First-principles data

formula, space group, theory, formation energy [eV/atom]
Hf2Pd2Cu2InGa, #115, DFT (r2SCAN), -0.49